Simulation summary

vdW-DF3-opt1 run on Be1 Mg1 P4 Si2 (No. 82) finished: unit cell volume (16 atoms) = 300.4 Å³
MACE-MPA-0 (machine-learned potential) run on Ba1 Pt5 (No. 191) finished: unit cell volume = 119.7 Å³, number of formula units Z = 1
DFT-r2SCAN run on Ca1 O6 Sr2 Te1 (No. 14) finished: cell volume V = 279.0 Å³, number of atoms in the cell = 20
DFT-r2SCAN run on LiSmTe2 (R-3m) finished: unit cell volume (hexagonal axes) = 360.2 Å³, number of atoms in the cell = 12